Calculated properties

We ran r²SCAN on MoNiP8 in P-31c and found that its energy above hull (E_hull) is 17 meV/atom, its E_coh is 4.05 eV atom⁻¹, its DOS at the Fermi level is 0.14 per eV per atom, its unrenormalised electronic heat capacity coefficient is 3.3 mJ/(mol K²) and its calculated density is 4.53 g/cc.

We ran r²SCAN on Li6AgF12 in R-3 and found that its energy above hull (E_hull) is 75 meV/atom, its E_coh is 3.41 eV atom⁻¹, its DOS at the Fermi level is 0.56 per eV per atom, its unrenormalised electronic heat capacity coefficient is 25.1 mJ/(mol K²) and its calculated density is 3.19 g/cc.

When C15 DyMn2 is calculated with r²SCAN, the energy above hull (E_hull) is 0.0 meV/atom, the DOS at the Fermi level is 0.68 per eV per atom, the unrenormalised electronic heat capacity coefficient is 4.80 mJ/(mol K²), the calculated density is 7.58 g/cc and the total magnetic moment without the 4f contribution is 0.00 μB per formula unit.

When HfZrTi2As2 in I4mm is calculated with r²SCAN, the energy above hull (E_hull) is 4 meV/atom, the E_coh is 5.57 eV atom⁻¹, the DOS at the Fermi level is 0.45 per eV per atom, the unrenormalised electronic heat capacity coefficient is 6.36 mJ/(mol K²), the calculated density is 8.16 g/cc and the formation energy with SOC is -1.044 eV atom⁻¹.